First-principles data

## SrMgGa$_2$ (Pnma)
r²SCAN results
reflectance (450 nm): 52 %
reflectance (550 nm): 47 %
reflectance (633 nm): 48 %
reflectance (650 nm): 48 %

## Zr6MnCu (I4/mmm)
r2SCAN + spin-orbit coupling results
orbital moments (spins along c, Cu): -0.003 μB
orbital moments (spins along a, Cu): 0.001 μB

## SrCd$_2$ (Imma)
r²SCAN results
resistivity times mean free path along worst axis: 22.1 ×10⁻¹⁶ Ω m²

## K$_2$EuWO$_4$(PO$_4$) (Ibca)
r²SCAN results
magnetisation: 0.33 T